DFT (r2SCAN) gives Ca5Zn4Ga [P4/mmm, no. 123] a bandwidth of hyperbolic dispersion of 0.00 eV and an average interband contribution to Im(ε) in the 800–2500 nm range of 14.